DFT results

Zr8C4O3 in C2/m by r2SCAN meta-GGA → unit cell volume (30 atoms) 403.2 Å³, volume per atom 13.44 Å³